Computed values

At the PET-OMAD-S (machine-learned potential) level, C3Nb3Ta2V (P3m1) shows an elastic constant C44 of 52.17 GPa, a Poisson's ratio (Hill average) of 0.331, a longitudinal speed of sound in a polycrystal of 5.536 km/s, a transverse speed of sound in a polycrystal of 2.784 km/s and an elastic Debye temperature of 393.0 K. According to PET-OMat-S (machine-learned potential), Nb5Cr3 (P4/mmm) has an elastic constant C44 of 16.54 GPa, a Poisson's ratio (Hill average) of 0.417, a longitudinal speed of sound in a polycrystal of 5.368 km/s, a transverse speed of sound in a polycrystal of 2.029 km/s and an elastic Debye temperature of 273.1 K. According to PET-OMat-S (machine-learned potential), Au4Pt4Rh (I4/mmm) has an elastic constant C44 of 57.13 GPa, a highest zone-centre vibration of the computed cell of 165.9 cm⁻¹, an energy of mixing from Pt5Au4 and Rh5Au4 in the I4/mmm structure of -3.551 meV/atom, a Poisson's ratio (Hill average) of 0.397, a longitudinal speed of sound in a polycrystal of 3.606 km/s and a transverse speed of sound in a polycrystal of 1.492 km/s. At the PET-OMat-S (machine-learned potential) level, Hg3Ni2Zr (P6/mmm) shows an elastic constant C44 of 46.02 GPa, a Poisson's ratio (Hill average) of 0.378, a longitudinal speed of sound in a polycrystal of 3.563 km/s, a transverse speed of sound in a polycrystal of 1.579 km/s and an elastic Debye temperature of 199.2 K. At the PET-OMat-S (machine-learned potential) level, Au3Cd4 (I4/mmm) shows an elastic constant C44 of 21.94 GPa and a Poisson's ratio (Hill average) of 0.429. At the PET-OMAD-S (machine-learned potential) level, AgHg2GaS4 (I-42m) shows an elastic constant C44 of 23.81 GPa, a highest zone-centre vibration of the computed cell of 325.9 cm⁻¹, a Poisson's ratio (Hill average) of 0.372, a longitudinal speed of sound in a polycrystal of 3.688 km/s, a transverse speed of sound in a polycrystal of 1.667 km/s and an elastic Debye temperature of 196.6 K. At the vdW-DF3-opt1 level, As4Se3 (R-3m) shows an elastic constant C44 of 39.41 GPa and a Poisson's ratio (Hill average) of 0.247. According to PET-OMat-S (machine-learned potential), AgAlGa2Gd (I-4m2) has an elastic constant C44 of 48.28 GPa, a Poisson's ratio (Hill average) of 0.261, a longitudinal speed of sound in a polycrystal of 4.274 km/s, a transverse speed of sound in a polycrystal of 2.432 km/s and an elastic Debye temperature of 298.2 K.